{"compound": "AlIrLiNb", "space_group": "P-43m, No. 215", "method": "SevenNet-0 (machine-learned potential)", "cell volume (Z = 4) [Å³]": 236.9}
{"compound": "KAu2As", "space_group": "I41/amd", "method": "r²SCAN+rVV10", "cell volume (Z = 4) [Å³]": 497.8}
{"compound": "AuBr", "space_group": "P42/ncm", "method": "PBE+D3(BJ)", "cell volume [Å³]": 217.7, "number of formula units Z": 4}
{"compound": "Se4SnTi", "space_group": "P-3m1, No. 164", "method": "PBE+D3(BJ)", "cell volume [Å³]": 270.4, "number of atoms in the cell": 12}
{"compound": "ordered Hg0.8Cd0.2S", "space_group": "P3m1, No. 156", "method": "r²SCAN+rVV10", "cell volume [Å³]": 510.0, "number of atoms in the cell": 20}
{"compound": "CaZn11", "space_group": "Pm-3m, No. 221", "method": "DFT-r2SCAN", "cell volume [Å³]": 569.9, "number of formula units Z": 3}
{"compound": "KScIn2I5Cl", "space_group": "P1", "method": "DFT-r2SCAN", "cell volume [Å³]": 423.0, "number of atoms in the cell": 10}
{"compound": "Fe5Li5O12Ti2", "space_group": "C2, No. 5", "method": "r²SCAN+U", "cell volume [Å³]": 452.2, "number of atoms in the cell": 48}
{"compound": "BaLi4Te3", "space_group": "Cmcm, No. 63", "method": "DFT-r2SCAN", "cell volume (Z = 4) [Å³]": 880.0}
{"compound": "Co3GaSc2", "space_group": "P6_3/mmc, No. 194", "method": "HISS", "remark": "doubtful: it relaxed to a cell whose proportions differ from the given one's by over 8%", "cell volume (Z = 2) [Å³]": 164.7}
{"compound": "ordered AgIn0.5Ga0.5O2", "space_group": "P-6m2, No. 187", "method": "DFT-PBEsol", "cell volume (16 atoms) [Å³]": 211.8}
{"compound": "hexagonal AlGdPd", "method": "DFT-r2SCAN", "cell volume [Å³]": 181.5, "number of atoms in the cell": 9}
{"compound": "LiN2P", "space_group": "P4_12_12, No. 92", "method": "DFT-r2SCAN", "cell volume [Å³]": 150.2, "number of formula units Z": 4}
{"compound": "C4MoSi2Ta", "space_group": "P3m1, No. 156", "method": "DFT-PBEsol", "cell volume [Å³]": 93.63, "number of atoms in the cell": 8}
{"compound": "In3N5Y2", "space_group": "Cmcm, No. 63", "method": "DFT-r2SCAN", "cell volume [Å³]": 627.6, "number of atoms in the cell": 40, "volume per atom [Å³]": 15.69}
{"compound": "C11H24Cl6Ga2Te2", "space_group": "P-1, No. 2", "method": "rVV10", "cell volume [Å³]": 1157, "number of atoms in the cell": 90, "volume per atom [Å³]": 12.85}
{"compound": "CsScSe2", "space_group": "R-3m, No. 166", "method": "r²SCAN+rVV10", "cell volume (hexagonal axes) [Å³]": 345.5, "number of formula units Z": 3, "volume per atom [Å³]": 28.79}
{"compound": "HfNbO4", "space_group": "R-3m, No. 166", "method": "DFT-r2SCAN", "cell volume (hexagonal axes, 18 atoms) [Å³]": 188.3, "volume per atom [Å³]": 10.46}
{"compound": "MgO", "space_group": "Fm-3m, No. 225", "method": "PBE+D3(BJ)", "cell volume (8 atoms) [Å³]": 74.48}
{"compound": "rock-salt AgF", "space_group": "Fm-3m, No. 225", "method": "PW91", "cell volume (8 atoms) [Å³]": 125.0}
{"compound": "GeN2Zn2", "space_group": "Pm, No. 6", "method": "DFT-r2SCAN", "cell volume (80 atoms) [Å³]": 981.6, "volume per atom [Å³]": 12.27}
{"compound": "FeS", "space_group": "P-6m2, No. 187", "method": "PET-OMat-S (machine-learned potential)", "remark": "not the ground state", "cell volume (Z = 1) [Å³]": 27.44}
{"compound": "K2Se2Zn", "space_group": "Ibam, No. 72", "method": "r²SCAN+rVV10", "cell volume [Å³]": 574.2, "number of atoms in the cell": 20}
{"compound": "Cl6K2Pa", "space_group": "C2/m, No. 12", "method": "r²SCAN+rVV10", "cell volume [Å³]": 543.1, "number of formula units Z": 2}